DFT results

MAB phase Mo2AlB2 (Cmmm) by DFT-LDA => E_form -0.5 eV/atom
CaLi2SiSe4 (I-42m, No. 121) by r2SCAN meta-GGA => E_form -1.3 eV/atom
Ir2Sc4Cd (R-3m, No. 166) by DFT (PBEsol) => E_form -0.7 eV/atom
AlBa3O (Pm-3m, No. 221) by r²SCAN+rVV10 => E_form -1.2 eV/atom
6H-ZnBa3Sb2O9 by r²SCAN+D3 => E_form -2.4 eV/atom
Cu2Pd8Rh (C2/m, No. 12) by r2SCAN meta-GGA => E_form 0.0 eV/atom
Cd2SnSiP4 (I-4) by r2SCAN meta-GGA => E_form -0.2 eV/atom
MoP4 (C2/m) by rSCAN (remark: doubtful: it includes the strain energy of another functional's geometry) => E_form -0.3 eV/atom
hexagonal YSi2 by PET-OMATPES (a learned potential that was trained on r²SCAN), at its own relaxed structure and not DFT's => E_form -0.5 eV/atom
Al2Cu2Ag (Cm, No. 8) by r2SCAN meta-GGA => E_form -0.1 eV/atom
C14H16N2O5S (P-1, No. 2) by r²SCAN+rVV10 => E_form -0.3 eV/atom
Mo4Ta3Ti (P4/mmm, No. 123) by r2SCAN meta-GGA => E_form -0.1 eV/atom
Hf2OS3 (P21/m, No. 11) by r²SCAN+rVV10 => E_form -2.3 eV/atom
Cs3BrCl2 (P-3m1, No. 164) by r²SCAN+rVV10 => E_form -2.2 eV/atom
PtHfSe2Te2 (Cm, No. 8) by HSE06+D3(BJ) (remark: doubtful: it includes the strain energy of another functional's geometry) => E_form -0.8 eV/atom
Au3MgSr2Ge4 (P-4m2, No. 115) by r2SCAN meta-GGA => E_form -0.5 eV/atom